crystal & space group & method & remark & result \\
\hline
HfAu2 & I4/mmm, no. 139 & optB88-vdW & - & cell volume (Z = 2) 111.8 Å³ \\
Nb2Al3 & C2/m, no. 12 & PBEsol & - & cell volume 163.5 Å³; number of atoms in the cell 10; volume per atom 16.35 Å³ \\
Mg3Ag2Ga4Al2 & P-3m1, no. 164 & r²SCAN & - & cell volume 206.2 Å³; number of atoms in the cell 11 \\
KGaPo2 & I4/mcm & HSE06 & - & cell volume (16 atoms) 563.8 Å³; volume per atom 35.24 Å³ \\
Rb2MgCl4 & I4/mmm, no. 139 & r²SCAN & - & cell volume (Z = 2) 404.6 Å³ \\
CoCaCr4O8 & F-43m & PBEsol & not the ground state & cell volume (Z = 4) 609.8 Å³ \\
PdTl & P6/mmm, no. 191 & r²SCAN & - & cell volume 129.8 Å³; number of atoms in the cell 6 \\
NbP2O6 & Pbca, no. 61 & SevenNet-l3i5 (machine-learned potential) & - & cell volume (Z = 4) 488.6 Å³ \\